Formula  Space group  Theory  Result
MgZrRuAl  F-43m  PBEsol  unit cell volume 268.3 Å³; number of atoms in the cell 16
Mg2RuPtCu4  I4/mmm  HSE06  unit cell volume 221.3 Å³; number of formula units Z 2
wurtzite copper(I) iodide  P63mc  PBE+D3(BJ)  unit cell volume 108.1 Å³; number of atoms in the cell 4
InS (indium monosulfide)  P63/mmc  r²SCAN+D3(BJ)  unit cell volume (8 atoms) 211.6 Å³
KLu(CO3)2  R-3m  r2SCAN  unit cell volume (hexagonal axes, Z = 3) 411.3 Å³; volume per atom 13.71 Å³
Ba2Hf3S8  C2/m  LDA  unit cell volume (26 atoms) 665.0 Å³
HgI2 (mercuric iodide)  Ibam  HSE06+D3  unit cell volume 455.9 Å³; number of atoms in the cell 12; volume per atom 37.99 Å³
Ca2PbCuF8  P-1  r2SCAN  unit cell volume 170.0 Å³; number of atoms in the cell 12
Pa2Ru2Sn  I4/mmm  r2SCAN  unit cell volume 222.0 Å³; number of atoms in the cell 10; volume per atom 22.20 Å³
La4MgOS6  P63mc  r2SCAN  unit cell volume (Z = 2) 538.8 Å³; volume per atom 22.45 Å³
K2HfI6  R-3  r²SCAN+rVV10  unit cell volume (hexagonal axes) 1103 Å³; number of formula units Z 3
Sn2ZrTiO6  Pmm2  LDA  unit cell volume 130.8 Å³; number of atoms in the cell 10; volume per atom 13.08 Å³